the RPA on parting layers (on PBEsol's orbitals, with r2SCAN+rVV10's spacing and relaxation) run on α-germanium monosulfide finished: exfoliation energy in the random phase approximation = 28.3 meV Å⁻²